First-principles data

LDA gives tetragonal Fe$_{2}$Ni$_{4}$MgHgN$_{2}$ (I4/mmm, No. 139) (remark: another spin order may be lower) a magnetic moment per formula unit of 3.96 μB.
r2SCAN+U predicts that trigonal CrWF$_{6}$ (P312, No. 149) has a net magnetic moment per formula unit of 0.00 μB.